First-principles data

Sr₃FeTc₂O₉ (No. 164)
functional: r²SCAN+U
ΔEf: -2.48 eV atom⁻¹

Cs₂SrZn₂S₄ (No. 12)
functional: r²SCAN+rVV10
ΔEf: -1.49 eV atom⁻¹

Ca₅AuGa₄ (No. 123)
functional: r²SCAN
ΔEf: -0.54 eV atom⁻¹

Th3P4-type Nd₃Te₄
functional: SCAN
ΔEf: -1.58 eV atom⁻¹

Nb₂Cr (No. 139)
functional: r²SCAN
ΔEf: 0.14 eV atom⁻¹

Ac₃NpO₇ (No. 63)
functional: r²SCAN+U
ΔEf: -3.69 eV atom⁻¹

Pb₃Zn₂Se₂Te₃ (No. 44)
functional: MS1
remark: doubtful: it includes the strain energy of another functional's geometry
ΔEf: -0.28 eV atom⁻¹

Li4Ce3PaSe8 (R-3m)
functional: r²SCAN
ΔEf: -1.81 eV atom⁻¹

SrAl₂O₄ (No. 40)
functional: mBEEF
remark: doubtful: it includes the strain energy of another functional's geometry
ΔEf: -3.39 eV atom⁻¹
experiment: SrAl2O4 (P21): formation enthalpy = -554.98 kcal/mol (298 K)

ZrSc₃Au₄ (No. 107)
functional: GGA-PBEsol
ΔEf: -0.61 eV atom⁻¹

K₂B₂Se₇ (No. 15)
functional: r²SCAN+rVV10
ΔEf: -0.61 eV atom⁻¹

Nd₃As₂Se (No. 71)
functional: r²SCAN
ΔEf: -1.96 eV atom⁻¹